DFT results

[r2SCAN+rVV10] AgMg (110) in contact with Sr2TiO4 (001) (remark: this method failed a lab check: a work of adhesion's change between two substrates): work of separation = 1.03 J m-2, work of adhesion (limited to the metal's work of cohesion) = 1.03 J m-2, equilibrium wetting angle θeq = 93 deg
[rVV10] Al2HfN2 (C2/m): average DOS within approximately ±0.4 eV of the Fermi level = 0.300 states/eV per atom
[r2SCAN+rVV10] CuPd(110) on Sr-ended SrHfO3(101) (orthorhombic perovskite structure): interfacial distance = 2.42 Å
[r2SCAN+D4] Bi2Cu2O2SSe (P4mm, No. 99), uniaxial [001] strain of +2.4%: energy difference ΔE with respect to the unstrained lattice = 2.053 meV per atom, uniaxial stress (tension positive) = 1.806 GPa
[hybrid DFT (HSE06)] AgSnTm (P63mc, No. 186), free carriers (electrons): maximum PF/τ at 300 K = 1.5 ×10¹⁰ W/(m K² s), maximum PF/τ at 600 K = 5.8 ×10¹⁰ W/(m K² s), maximum PF/τ at 900 K = 12 ×10¹⁰ W/(m K² s)
[DFT (PBEsol)] Y2CN2O2 (P-3m1), -3% biaxial strain in the (0001) plane: energy difference ΔE with respect to the unstrained lattice = 18.65 meV per atom, avg. in-plane stress (+ = tension) = -7.442 GPa
[DFT (r2SCAN)] MoPtW2 (P4/mmm, No. 123): computed Eg = 0.0 eV
[DFT (r2SCAN)] PdRh2Sc6 (Fmmm, No. 69): spontaneous magnetization = 0.22 T, DOS spin polarization at EF = 28 %
[r2SCAN+U+rVV10] TlMoH2Cl8 (P-1): paramagnetic Curie temperature θp = 9.7 K
[HSE06 + spin-orbit coupling] MgN2Ti (R-3m, No. 166), holes: absolute Seebeck coefficient S(T = 300 K) at doping level N = 1e+18 cm⁻³ = 488 μV/K, absolute Seebeck coefficient S(T = 300 K) at doping level N = 1e+19 cm⁻³ = 295 μV/K, absolute Seebeck coefficient S(T = 300 K) at doping level N = 1e+20 cm⁻³ = 127 μV/K, absolute Seebeck coefficient S(T = 300 K) at doping level N = 1e+21 cm⁻³ = 51 μV/K
[r2SCAN0] Ga2SeSi (I-42d, No. 122), +1% (100) biaxial strain: computed Eg = 2.5 eV
[r2SCAN+D3(BJ)] Zr3Ge2 (P4/mbm), Hf substituting for Zr (4-fold site), 1 in 18: substitutional energy = 0.2 eV